NiLi2F5 (P2/m) was studied in r²SCAN+U, where its volume of the unit cell (16 atoms) equals 168.3 Å³ and its volume per atom equals 10.52 Å³.
strontium monoaluminate (C2) was studied in PET-OMat-S (machine-learned potential), where its cell volume equals 398.9 Å³ and its number of formula units Z equals 4.
MnUB4 (Cmmm) was studied in GGA-PBE, where its unit-cell volume (24 atoms) equals 227.0 Å³.
Within r²SCAN, La4Ag3Au2 (P-3m1) is found to have a volume of the unit cell of 232.7 Å³ and a number of atoms in the cell of 9.
RbCuTeS3 (Pbca) was studied in r²SCAN+rVV10, where its unit-cell volume equals 1200 Å³, its number of atoms in the cell equals 48 and its volume per atom equals 25.00 Å³.
Within SevenNet-l3i5 (machine-learned potential), vacancy-ordered double perovskite caesium hexachloroplatinate is found to have a unit cell volume of 1174 Å³ and a number of atoms in the cell of 36.
ordered InP0.5Sb0.5 (P3m1) was studied in r²SCAN, where its unit-cell volume (4 atoms) equals 121.2 Å³.
InTiHfN (P-3m1) was studied in GGA-PBEsol, where its unit cell volume (Z = 2) equals 122.2 Å³.
Within r²SCAN+U, Pb2VOF6 (C2/c) is found to have a unit-cell volume (Z = 8) of 1177 Å³.
Within MS2, elemental bismuth (Im-3m) is found to have a unit cell volume (2 atoms) of 59.56 Å³.
PdCo3GeSi3 (R3) was studied in N12, where its unit cell volume (hexagonal axes, 24 atoms) equals 283.9 Å³.
Within HSE, SnAl2GeO7 (Cm) is found to have a cell volume (Z = 2) of 253.3 Å³ and a volume per atom of 11.51 Å³.
Within PET-OMat-S (machine-learned potential), GaY6Te5 (C2/m) is found to have a cell volume V (Z = 2) of 699.5 Å³ and a volume per atom of 29.15 Å³.
Within LAK, CsS3F (R3m) is found to have a conventional cell volume (hexagonal axes) of 535.5 Å³ and a number of atoms in the cell of 15.
Pb4HgSe5 (R-3m) was studied in r²SCAN, where its conventional cell volume (hexagonal axes, 30 atoms) equals 847.1 Å³.
Within r²SCAN, InAu2Sr (P63/mmc) is found to have a unit cell volume (8 atoms) of 198.9 Å³ and a volume per atom of 24.86 Å³.